Computed values

Task: estimate the r2SCAN meta-GGA result for pre-perovskite PbTiO₃ (-3.6% strain applied along the [001] axis).
Answer: mean transverse strain ε_trans 1.789 %

Q: What does r²SCAN+rVV10 give for Hf₄TiSe₅Te₅ in P3m1 (+0.75% strain applied along the [11̄00] axis)?
A: The mean transverse strain ε_trans is -0.091 %.